Calculated properties

rhombohedral NiRhF₆ [R-3, No. 148] by DFT-PBEsol => volume of the conventional unit cell (hexagonal axes, Z = 3) 280.9 Å³
CrP2 [Pnnm] by r2SCAN+rVV10 => volume of the unit cell 89.82 Å³, number of atoms in the cell 6
tetragonal CoCuAl₂ [P4/mmm, No. 123] by DFT-PBEsol => unit cell volume (4 atoms) 48.11 Å³
rhombohedral La₃InO₆ [R3, No. 146] by DFT-r2SCAN => volume of the conventional unit cell (hexagonal axes) 485.1 Å³, number of formula units Z 3, volume per atom 16.17 Å³
B2 NiMn [Pm-3m, No. 221] by DFT-PBEsol => volume of the unit cell 23.59 Å³, number of formula units Z 1
BaAl4S7 [Pmn21] by DFT-HSE06 => volume of the unit cell 555.1 Å³, number of formula units Z 2
WTiO4 [Cmmm] by PET-OMat-S (machine-learned potential) (remark: doubtful: it relaxed to a cell whose proportions differ from the given one's by over 8%) => cell volume V 138.4 Å³, number of atoms in the cell 12, volume per atom 11.53 Å³
orthorhombic W₃Cr [Cmmm, No. 65] by r2SCAN+rVV10 => unit cell volume (Z = 2) 118.4 Å³
orthorhombic Ta₂NbCo₆Ga₃ [Immm, No. 71] by DFT-PBEsol => volume of the unit cell (Z = 2) 305.0 Å³, volume per atom 12.71 Å³
spinel CdIn2O4 [Fd-3m] by B3LYP => unit cell volume 800.2 Å³, number of atoms in the cell 56, volume per atom 14.29 Å³
TaW2MoS8 [Pmm2] by rev-vdW-DF2 => cell volume 218.4 Å³, number of atoms in the cell 12, volume per atom 18.20 Å³
orthorhombic Ca₂InSn₅ [Pbam, No. 55] by DFT-r2SCAN => unit-cell volume (Z = 2) 423.7 Å³, volume per atom 26.48 Å³
monoclinic potassium hexachlororuthenate(IV) [C2/m, No. 12] by DFT-r2SCAN => conventional cell volume 938.5 Å³, number of atoms in the cell 36
monoclinic Er₄OsBr₄ [C2/c, No. 15] by DFT-r2SCAN => unit cell volume 1005 Å³, number of formula units Z 4
tetragonal CeCu₂Si₂ [I4/mmm, No. 139] by r2SCAN, at 300 K with vibrations => cell volume (Z = 2) 166.1 Å³, volume per atom 16.61 Å³
cubic Laves phase NbCo₂ by DFT-r2SCAN => volume of the unit cell 297.3 Å³, number of formula units Z 8